First-principles data

According to r2SCAN+U, CoMg30O32Y (P4/mmm) has a local magnetic moment on Co of 1.85 μ_B. According to r2SCAN+rVV10, RbPuVS4 (P21/m) has a local magnetic moment on Pu of 4.80 μ_B and a local magnetic moment on V of 0.82 μ_B. According to r2SCAN, Ca2Cu5Ni12 (R-3m) has a local magnetic moment on Ca of -0.05 μ_B. At the r2SCAN level, AcF7Ir (P21) shows a local magnetic moment on Ir of 0.51 μ_B. At the r2SCAN+U level, CoPdRh2O6 (Cmmm) shows a local magnetic moment on Co of 2.58 μ_B, a local magnetic moment on Pd of -0.03 μ_B and a local magnetic moment on Rh of -0.37 μ_B. According to r2SCAN+U, Li3MnNbO6 (C2) has a local magnetic moment on Mn of 2.61 μ_B. According to r2SCAN+U, Cl8PuSn2Tl (P-1) has a local magnetic moment on Pu of 4.72 μ_B. According to r2SCAN, Co5Ga6Ni (Cmmm) has a local magnetic moment on Ni of -0.11 μ_B. According to r2SCAN+U+rVV10, Cl7Cr2Tl3 (I4/mmm) has a local magnetic moment on Cr of 3.53 μ_B. At the r2SCAN level, Np2PdRbS4 (Cmcm) shows a local magnetic moment on Pd of -0.19 μ_B and a local magnetic moment on Np of 3.41 μ_B. At the r2SCAN+U level, MnFeV4O12 (C2) shows a local magnetic moment on Mn of 4.10 μ_B and a local magnetic moment on Fe of 3.44 μ_B. According to r2SCAN, Cr2Ni5Rh (Immm) has a local magnetic moment on Rh of 0.59 μ_B.